Computed values

monoclinic Zr2NiGeSi (space group C2/m, no. 12) was studied in r2SCAN, where its mean imaginary dielectric constant ε₂ due to interband transitions at wavelengths of 800 to 2500 nm equals 26.

monoclinic BaP3 (space group P21/c, no. 14) was studied in r²SCAN+rVV10, where its elastic modulus c11 equals 88.2 GPa, its elastic modulus c12 equals 23.5 GPa, its elastic modulus c13 equals 22.5 GPa, its elastic modulus c22 equals 62.9 GPa, its elastic modulus c23 equals 36.4 GPa and its elastic modulus c33 equals 100 GPa.

monoclinic Rb2K3NaF6 (space group C2/m, no. 12) was studied in r2SCAN, where its electron DOS effective mass equals 0.53 mₑ, its Nc at room temperature equals 9.7e+18 cm^-3, its spacing of the two lowest CBs equals 2.45 eV, its effective mass (holes) equals 14 mₑ, its hole DOS mass mdh equals 31 mₑ and its valence band effective density of states Nv at room temperature equals 4.3e+21 cm^-3.

Within PET-OMAD-S (machine-learned potential), orthorhombic ZrHf2TaSi4 (space group Pmmm, no. 47) is found to have a lowest ω_opt(Γ) (< 0 if imaginary) of -75.40 cm-1.